Calculated properties

Calculations on ScTiCu4Sn2 (P4/mmm) with r2SCAN yield a net magnetic moment of 0.00 μB per formula unit. With HSE06, we obtain for K2CoF2Br2 (#12) a net magnetic moment of 3.00 μB per formula unit. With r2SCAN, we obtain for MgIn2SiP4 (#121) a net magnetic moment of 0.00 μB per formula unit. Calculations on BaNiWSnO6 (#216) with PBE+U (remark: another spin order may be lower) yield a net magnetic moment of 2.0 μB per formula unit. With r2SCAN, we obtain for Hg2Mn3VO8 (P-1) (remark: another spin order may be lower) a net magnetic moment of 13.99 μB per formula unit. Calculations on RbGe3As3 (Pnma) with r2SCAN yield a net magnetic moment of 0.00 μB per formula unit. Calculations on Ti4MnSe8 (#216) with r2SCAN yield a net magnetic moment of 6.99 μB per formula unit. With r2SCAN+rVV10, we obtain for AuZn2Bi (#194) a net magnetic moment of 0.00 μB per formula unit. Calculations on CuHg2AlSe4 (I-4) with r2SCAN+rVV10 yield a net magnetic moment of 0.00 μB per formula unit. With r2SCAN, we obtain for Sc3Ni9In4 (#221) a net magnetic moment of 0.00 μB per formula unit. With optB86b-vdW, we obtain for (HF)4(NF3) (P1) a net magnetic moment of 0.00 μB per formula unit. Calculations on Mn3Fe4V6O24 (P-1) with r2SCAN+U yield a net magnetic moment of 0.00 μB per formula unit. Calculations on double perovskite barium holmium niobate with r2SCAN-L (remark: other calculations of this phase find no net moment) yield a net magnetic moment of 4.0 μB per formula unit. Calculations on InSb4Te7 (P-3m1) with r2SCAN+rVV10 yield a net magnetic moment of 0.00 μB per formula unit. With r2SCAN, we obtain for FrNp2O6 (#2) a net magnetic moment of 0.00 μB per formula unit. Calculations on Mn3Si2Se6 (P-31c) with r2SCAN yield a net magnetic moment of 5.00 μB per formula unit. With AM05, we obtain for CrFe5Al4 (P4/mmm) a net magnetic moment of 0.13 μB per formula unit. With HSEsol, we obtain for CaMg15Te8S8 (#5) a net magnetic moment of 0.00 μB per formula unit. With r2SCAN, we obtain for HfCoH3 (#63) a net magnetic moment of 0.00 μB per formula unit. Calculations on PdIn4Bi3Sb (#215) with r2SCAN+rVV10 yield a net magnetic moment of 0.00 μB per formula unit. Calculations on Mg6Ni2Sn (#71) with r2SCAN yield a net magnetic moment of 0.00 μB per formula unit. With PBEsol+U, we obtain for Pb3HfMn2O9 (#164) a net magnetic moment of 0.00 μB per formula unit. Calculations on ScW2N5 (#8) with r2SCAN yield a net magnetic moment of 0.00 μB per formula unit. Calculations on Ca3MnO4 (#12) with PBEsol (remark: other calculations of this phase find no net moment) yield a net magnetic moment of 5.00 μB per formula unit. With HSEsol, we obtain for TiNbO3(PO4) (#7) a net magnetic moment of 0.00 μB per formula unit. Calculations on Au2CrO2 (#164) with WC (remark: doubtful: the k-mesh, or the interpolation on it, may be too coarse; another spin order may be lower) yield a net magnetic moment of 2.70 μB per formula unit. With r2SCAN, we obtain for ReCo2Pd2 (#194) a net magnetic moment of 0.00 μB per formula unit. Calculations on Th4NbMoC4 (Cm) with r2SCAN yield a net magnetic moment of 0.00 μB per formula unit. Calculations on ThOs2Si (#63) with r2SCAN+rVV10 yield a net magnetic moment of 0.00 μB per formula unit. Calculations on DySnPBr (#160) with rVV10 (remark: another spin order may be lower) yield a net magnetic moment of 4.25 μB per formula unit. Calculations on PbHgTi2O6 (#137) with r2SCAN+rVV10 yield a net magnetic moment of 0.00 μB per formula unit. With r2SCAN, we obtain for La2YIr (#62) a net magnetic moment of 0.4 μB per formula unit.